rhombohedral Ag6Zn12Al in R-3 was studied in DFT-r2SCAN, where its interband ε2 (3 eV) equals 11 and its interband ε2 (5 eV) equals 2.6.

Within DFT-r2SCAN, hexagonal NbRhAl in P63/mmc is found to have an interband ε2 (3 eV) of 14 and an interband ε2 (5 eV) of 11.

Within DFT-r2SCAN, orthorhombic Zr4Rh3Au in Imm2 is found to have an interband ε2 (3 eV) of 16 and an interband ε2 (5 eV) of 10.

Within DFT-r2SCAN, Ca2Pd3AgSb4 in P-4m2 is found to have an interband ε2 (0.5 eV) of 86, an interband ε2 (0.75 eV) of 44, an interband ε2 (1 eV) of 34, an interband ε2 (1.25 eV) of 23, an interband ε2 (1.5 eV) of 13 and an interband ε2 (2 eV) of 6.1.

Ca2Ni2Ag in Immm was studied in DFT-r2SCAN, where its interband ε2 (3 eV) equals 9.6 and its interband ε2 (5 eV) equals 2.7.

Within DFT-r2SCAN, Ir2PdGa3 in P4/mmm is found to have an interband ε2 (0.5 eV) of 31, an interband ε2 (0.75 eV) of 18, an interband ε2 (1 eV) of 18, an interband ε2 (1.25 eV) of 20, an interband ε2 (1.5 eV) of 19 and an interband ε2 (2 eV) of 12.

tetragonal ScAu2In in P4/mmm was studied in DFT-r2SCAN, where its interband ε2 (3 eV) equals 13 and its interband ε2 (5 eV) equals 7.4.

Within DFT-r2SCAN, orthorhombic Ba2Pd2Ga in Immm is found to have an interband ε2 (3 eV) of 8.3 and an interband ε2 (5 eV) of 4.7.